{"formula": "NiSi₃P₂", "sg": "P1", "xc": "r2SCAN", "energy above hull [meV/atom]": 53, "cohesive energy [eV/atom]": 4.47, "states at Fermi level [per eV per atom]": 0.03, "unenhanced Sommerfeld coefficient [mJ/(mol K²)]": 0.48, "density [g/cm³]": 3.62}
{"formula": "Sr₂CaGa₂", "sg": "R-3m", "xc": "r2SCAN", "energy above hull [meV/atom]": 55, "cohesive energy [eV/atom]": 2.65, "states at Fermi level [per eV per atom]": 0.49, "unenhanced Sommerfeld coefficient [mJ/(mol K²)]": 5.75, "density [g/cm³]": 3.86}
{"formula": "Pd₄PtAg₃", "sg": "C2/m", "xc": "r2SCAN", "energy above hull [meV/atom]": 31, "cohesive energy [eV/atom]": 3.88, "states at Fermi level [per eV per atom]": 1.01, "unenhanced Sommerfeld coefficient [mJ/(mol K²)]": 18.96, "density [g/cm³]": 12.45, "formation energy with spin-orbit coupling [eV/atom]": -0.038}
{"formula": "La8SbP3Te4", "sg": "R-3m", "xc": "r2SCAN+rVV10", "energy above hull [meV/atom]": 16, "cohesive energy [eV/atom]": 5.43, "states at Fermi level [per eV per atom]": 0.41, "unenhanced Sommerfeld coefficient [mJ/(mol K²)]": 15.4, "density [g/cm³]": 6.05, "formation energy with spin-orbit coupling [eV/atom]": -1.848}
{"formula": "LaSe₂F", "sg": "Imma", "xc": "r2SCAN", "energy above hull [meV/atom]": 91, "cohesive energy [eV/atom]": 4.89, "states at Fermi level [per eV per atom]": 0.10, "unenhanced Sommerfeld coefficient [mJ/(mol K²)]": 0.92, "density [g/cm³]": 5.71}
{"formula": "ordered Cu₃Ga₀.₅Al₀.₅", "sg": "Pmm2", "xc": "r2SCAN", "energy above hull [meV/atom]": 3, "cohesive energy [eV/atom]": 3.87, "states at Fermi level [per eV per atom]": 0.31, "unenhanced Sommerfeld coefficient [mJ/(mol K²)]": 2.92, "density [g/cm³]": 8.21}
{"formula": "Zr₄Zn₃", "sg": "P6/mmm", "xc": "r2SCAN", "energy above hull [meV/atom]": 19, "cohesive energy [eV/atom]": 4.14, "states at Fermi level [per eV per atom]": 0.87, "unenhanced Sommerfeld coefficient [mJ/(mol K²)]": 14.42, "density [g/cm³]": 7.07}
{"formula": "Ba2YGeS5", "sg": "Cmc21", "xc": "r2SCAN+rVV10", "energy above hull [meV/atom]": 71, "cohesive energy [eV/atom]": 5.06, "states at Fermi level [per eV per atom]": 0.04, "unenhanced Sommerfeld coefficient [mJ/(mol K²)]": 0.81, "density [g/cm³]": 4.18}
{"formula": "Mg₅InSn₂", "sg": "Immm", "xc": "r2SCAN", "energy above hull [meV/atom]": 159, "cohesive energy [eV/atom]": 2.25, "states at Fermi level [per eV per atom]": 0.33, "unenhanced Sommerfeld coefficient [mJ/(mol K²)]": 6.32, "density [g/cm³]": 4.14, "formation energy with spin-orbit coupling [eV/atom]": -0.070}
{"formula": "La₃MgAg₄", "sg": "P4/mmm", "xc": "r2SCAN", "energy above hull [meV/atom]": 69, "cohesive energy [eV/atom]": 3.33, "states at Fermi level [per eV per atom]": 0.81, "unenhanced Sommerfeld coefficient [mJ/(mol K²)]": 15.36, "density [g/cm³]": 7.15}
{"formula": "Hf₃Zr₃MnTe₂", "sg": "P-62m", "xc": "r2SCAN", "energy above hull [meV/atom]": 5, "cohesive energy [eV/atom]": 5.39, "states at Fermi level [per eV per atom]": 0.52, "unenhanced Sommerfeld coefficient [mJ/(mol K²)]": 10.98, "density [g/cm³]": 9.75, "formation energy with spin-orbit coupling [eV/atom]": -0.509}
{"formula": "Ca₃Al₅", "sg": "Cmcm", "xc": "r2SCAN", "energy above hull [meV/atom]": 25, "cohesive energy [eV/atom]": 3.35, "states at Fermi level [per eV per atom]": 0.28, "unenhanced Sommerfeld coefficient [mJ/(mol K²)]": 5.28, "density [g/cm³]": 2.21}
{"formula": "CeAc2UN4", "sg": "P2/m", "xc": "r2SCAN", "energy above hull [meV/atom]": 5, "cohesive energy [eV/atom]": 5.94, "states at Fermi level [per eV per atom]": 0.43, "unenhanced Sommerfeld coefficient [mJ/(mol K²)]": 8.08, "density [g/cm³]": 10.42, "formation energy with spin-orbit coupling [eV/atom]": -1.498}
{"formula": "Rb₂Zn₃ScF₁₂", "sg": "R-3m", "xc": "r2SCAN", "energy above hull [meV/atom]": 10, "cohesive energy [eV/atom]": 4.09, "states at Fermi level [per eV per atom]": 0.20, "unenhanced Sommerfeld coefficient [mJ/(mol K²)]": 8.6, "density [g/cm³]": 3.79}
{"formula": "Sc2PtAuGa4", "sg": "Amm2", "xc": "r2SCAN", "energy above hull [meV/atom]": 0.0, "cohesive energy [eV/atom]": 4.36, "states at Fermi level [per eV per atom]": 0.24, "unenhanced Sommerfeld coefficient [mJ/(mol K²)]": 4.48, "density [g/cm³]": 9.21, "formation energy with spin-orbit coupling [eV/atom]": -0.806}
{"formula": "Ti₄MoTe₄", "sg": "I4/m", "xc": "r2SCAN", "energy above hull [meV/atom]": 0.0, "cohesive energy [eV/atom]": 4.46, "states at Fermi level [per eV per atom]": 0.23, "unenhanced Sommerfeld coefficient [mJ/(mol K²)]": 4.77, "density [g/cm³]": 6.40, "formation energy with spin-orbit coupling [eV/atom]": -0.733}
{"formula": "Y₅Al₂Sb₂", "sg": "Cmce", "xc": "r2SCAN+rVV10", "energy above hull [meV/atom]": 0.0, "cohesive energy [eV/atom]": 4.75, "states at Fermi level [per eV per atom]": 0.41, "unenhanced Sommerfeld coefficient [mJ/(mol K²)]": 8.82, "density [g/cm³]": 5.02, "formation energy with spin-orbit coupling [eV/atom]": -0.882}
{"formula": "CaY4", "sg": "I4/m", "xc": "r2SCAN", "energy above hull [meV/atom]": 119, "cohesive energy [eV/atom]": 3.59, "states at Fermi level [per eV per atom]": 0.88, "unenhanced Sommerfeld coefficient [mJ/(mol K²)]": 10.35, "density [g/cm³]": 3.75}
{"formula": "Mg2Ru5GeB2", "sg": "P4/mbm", "xc": "r2SCAN", "energy above hull [meV/atom]": 56, "cohesive energy [eV/atom]": 5.38, "states at Fermi level [per eV per atom]": 0.68, "unenhanced Sommerfeld coefficient [mJ/(mol K²)]": 15.9, "density [g/cm³]": 8.47}
{"formula": "Sc5Mg4Zn", "sg": "P4/mmm", "xc": "r2SCAN", "energy above hull [meV/atom]": 9, "cohesive energy [eV/atom]": 2.95, "states at Fermi level [per eV per atom]": 0.90, "unenhanced Sommerfeld coefficient [mJ/(mol K²)]": 21.3, "density [g/cm³]": 2.89}
{"formula": "B2 yttrium antimonide (YSb)", "xc": "r2SCAN+rVV10", "energy above hull [meV/atom]": 438, "cohesive energy [eV/atom]": 4.54, "states at Fermi level [per eV per atom]": 0.52, "unenhanced Sommerfeld coefficient [mJ/(mol K²)]": 2.46, "density [g/cm³]": 6.45, "formation energy with spin-orbit coupling [eV/atom]": -0.971, "observed": "YSb (Fm-3m): cohesive energy = 911 kJ/mol (heats of formation), density = 5.97 g/cm³ (298 K); YSb (NaCl type, Fm-3m): formation enthalpy = -53 kcal/mol"}
{"formula": "Sr₃Pd₃Ga₈", "sg": "C2/m", "xc": "r2SCAN", "energy above hull [meV/atom]": 92, "cohesive energy [eV/atom]": 3.47, "states at Fermi level [per eV per atom]": 0.31, "unenhanced Sommerfeld coefficient [mJ/(mol K²)]": 10.2, "density [g/cm³]": 6.82}
{"formula": "Sc₂Ru₃Si₄", "sg": "C2/c", "xc": "r2SCAN", "energy above hull [meV/atom]": 0.0, "cohesive energy [eV/atom]": 6.00, "states at Fermi level [per eV per atom]": 0.43, "unenhanced Sommerfeld coefficient [mJ/(mol K²)]": 9.00, "density [g/cm³]": 6.34}
{"formula": "Ag₄HgCl₇", "sg": "P-1", "xc": "r2SCAN+rVV10", "energy above hull [meV/atom]": 9, "cohesive energy [eV/atom]": 2.58, "states at Fermi level [per eV per atom]": 0.36, "unenhanced Sommerfeld coefficient [mJ/(mol K²)]": 10.3, "density [g/cm³]": 5.33, "formation energy with spin-orbit coupling [eV/atom]": -0.696}